First-principles data

crystal & space group & theory & result \\
\hline
Pt-Au compound Pt$_{2}$Au$_{3}$ & #139 & r²SCAN & unit-cell volume (Z = 2) 165.5 Å³; volume per atom 16.55 Å³ \\
zinc-blende GaAs & F-43m & GGA-PBE & unit-cell volume (Z = 4) 191.8 Å³ \\
strontium hafnate & #127 & r²SCAN & unit-cell volume 136.2 Å³; number of atoms in the cell 10; volume per atom 13.62 Å³ \\
Mg3PN & P21/m & r²SCAN & unit-cell volume 178.0 Å³; number of formula units Z 2; volume per atom 17.80 Å³ \\